Computed values

compound	symmetry	case	method	result
Y$_{2}$MgNiO$_{6}$	P2$_{1}$/c	-	r2SCAN+U	per-atom electron population of the occupied Y(4d) states 1.2; band center ε_4d − E$_{VBM}$ of occupied Y states -2.46 eV; per-atom electron population of the occupied Ni(3d) states 7.9; band center ε_3d − E$_{VBM}$ of occupied Ni states -3.56 eV; per-atom electron population of the occupied O(2p) states 5.0; band center ε_2p − E$_{VBM}$ of occupied O states -1.97 eV
Ba$_{6}$As$_{3}$S	P2$_{1}$/c	-	r2SCAN+rVV10	principal EFG component V$_{zz}$ at the S site -1.44 ×10²¹ V/m²; η of the EFG at S 0.90; magnitude of e²qQ/h at the S site 2.42 MHz; highest S NQR frequency 1.37 MHz
FeCo3Pd	P21/m	-	PBEsol+DMFT	largest long-lived d-shell local moment in the paramagnetic state 2.487 Bohr magnetons; instantaneous d-shell moment (maximum over sites) 2.743 Bohr magnetons
ScIr$_{2}$	P6$_{3}$/mmc	-	r2SCAN	L* (CIELAB colour) 85; a* 1; b* 2; CIE 1976 a,b chroma 2
Sn$_{3}$(PO$_{4}$)$_{2}$	P2$_{1}$/c	-	r2SCAN	electron effective mass m* 1.10 mₑ
K$_{2}$PuSnTe$_{4}$	P2/m	-	HSE06	theoretical band gap 0.00 eV
W$_{2}$Ag	Fmmm	-	LDA	DOS near E$_{F}$ (about ±0.2 eV) 0.682 states/eV per atom; mean carrier speed at the Fermi energy 5.343 10⁵ m/s
Ba$_{2}$Ag$_{2}$SO$_{3}$	Fmmm	-	HSE06	formation energy -1.17 eV/atom
BaNiF$_{6}$	R$\bar{3}$m	-	r2SCAN+U	energy above the convex hull 27 meV/atom; crystal density 4.71 g/cm^3
Fe3Pd	Fm-3m	-	r2SCAN	total magnetic moment per atom 2.31 μB/atom
Na$_{3}$Tl$_{3}$CoO$_{8}$	R$\bar{3}$m	-	r2SCAN	average spin moment m$_{s}$ per Co site including the moments it induces 1 Bohr magnetons
ZrCu$_{3}$S$_{4}$	P$\bar{4}$3m	-	MACE-MPA-0 (machine-learned potential)	polycrystalline longitudinal elastic wave velocity v$_{l}$ 3.963 km/s; polycrystalline transverse sound velocity 2.353 km/s; Debye temperature (elastic) 278.6 K
HgBeSe$_{2}$	Pna2$_{1}$	beryllium vacancy defect ($\mathrm{Vac_{Be}}$)	r2SCAN with HSE06 band edges	transition level ε(0/2+) measured from the VBM 0.40 eV; transition level ε(0/2+) measured down from the CBM 1.51 eV; transition level ε(2-/-) measured from the VBM 0.78 eV; transition level ε(2-/-) measured down from the CBM 1.14 eV
CaCuCmO3Cl	P4/nmm	-	r2SCAN	net magnetisation 0.00 μB per formula unit
Fm-3m Au(111) on R-3m RbNdSe2(0001)	-	-	r2SCAN+rVV10	shortest interatomic distance across the interface 3.40 Å; interfacial dipole energy 3.05 eV
BiTeI	P3m1	-	r2SCAN+D3(BJ)	V/N 38.6 Å³/atom